First-principles data

hexagonal argentous oxide / r²SCAN+rVV10 / volume of the unit cell 41.79 Å³ / number of formula units Z 1
Ta2Cu3Ni3 in P-6m2 / PBEsol / conventional cell volume (Z = 1) 99.74 Å³ / volume per atom 12.47 Å³
SnCl<sub>3</sub>Br in Pmn2<sub>1</sub>, #31 / r²SCAN+D3(BJ) / unit cell volume 329.0 Å³ / number of formula units Z 2 / volume per atom 32.90 Å³
SnCdBr<sub>2</sub>I<sub>2</sub> in C2/m, #12 / r²SCAN+rVV10 / volume of the conventional unit cell (12 atoms) 421.4 Å³ / volume per atom 35.11 Å³
Sc<sub>2</sub>CuAl<sub>3</sub> intermetallic in R-3m, #166 / r²SCAN / conventional cell volume (hexagonal axes) 306.8 Å³ / number of formula units Z 3
GaAlPSb in P3m1, #156 / PBEsol / unit cell volume 98.06 Å³ / number of formula units Z 1 / volume per atom 24.52 Å³
rock-salt CdS in Fm-3m / r²SCAN+rVV10 / unit cell volume 159.9 Å³ / number of atoms in the cell 8
La<sub>2</sub>Pt<sub>3</sub>Zn<sub>3</sub> intermetallic in Amm2, #38 / r²SCAN / unit cell volume 324.2 Å³ / number of formula units Z 2 / volume per atom 20.26 Å³
C<sub>3</sub>H<sub>5</sub>NTe<sub>2</sub> in P-1, #2 / r²SCAN+D3(BJ) / unit cell volume (22 atoms) 332.6 Å³
MgHg2Te3 in Cmc21 / PBEsol / cell volume 820.8 Å³ / number of formula units Z 4
MgSnB4 in P6/mmm / PBEsol / unit cell volume 64.54 Å³ / number of atoms in the cell 6
CaCuGa<sub>6</sub> intermetallic in P4/mmm, #123 / r²SCAN / volume of the unit cell 146.1 Å³ / number of atoms in the cell 8 / volume per atom 18.27 Å³
Ir<sub>2</sub>SbP<sub>3</sub> in P2<sub>1</sub>, #4 / r²SCAN+rVV10 / unit cell volume 203.4 Å³ / number of formula units Z 2 / volume per atom 16.95 Å³
GeSiO4 in I-4 / r²SCAN / volume of the unit cell 183.4 Å³ / number of formula units Z 2
vanadium tungsten oxide VW<sub>8</sub>O<sub>25</sub> in P2<sub>1</sub>/m, #11 / r²SCAN / volume of the unit cell 926.8 Å³ / number of atoms in the cell 68
LiScPtSn intermetallic in F-43m, #216 / PBEsol / volume of the unit cell (16 atoms) 267.6 Å³ / volume per atom 16.72 Å³
SrFe<sub>2</sub>PAs in I4mm, #107 / HISS+SOC / cell volume 167.9 Å³ / number of formula units Z 2
SrGe2 in P-3m1 / PBEsol / unit cell volume 74.21 Å³ / number of formula units Z 1
Hf4RhPd3 in Pm / r²SCAN / unit cell volume (Z = 1) 146.2 Å³
Ni<sub>6</sub>(P<sub>3</sub>O<sub>10</sub>)(P<sub>2</sub>O<sub>7</sub>)<sub>2</sub> in P2<sub>1</sub>/m, #11 / r²SCAN+U / unit cell volume (Z = 2) 828.1 Å³
cesium nickel oxide CsNiO<sub>2</sub> in P-1, #2 / r²SCAN+U / unit cell volume (40 atoms) 876.0 Å³
La2Au2InBi in Pmc21 / PBE / volume of the unit cell 331.9 Å³ / number of atoms in the cell 12
MgAu<sub>5</sub> intermetallic in P-62m, #189 / OFR2 / unit cell volume 102.3 Å³ / number of atoms in the cell 6
Ca<sub>2</sub>Ag<sub>3</sub>AuGe<sub>2</sub>S<sub>4</sub>Se<sub>4</sub> in P2, #3 / r²SCAN / unit cell volume (16 atoms) 388.2 Å³